DFT results

crystal	space group	method	volume of the unit cell (Z = 1) [Å³]
Ta2NbP3	No. 189	PBEsol	93.24